## 4H-SiC (space group P6_3mc, hexagonal), interstitial O atom neighboring Si on the C site
HSE06 results
remark: the host may rearrange around Si_C–O_i(+4); Si_C–O_i(+4) may not be converged; shallow levels aren't counted
most positive stable charge state: 4 e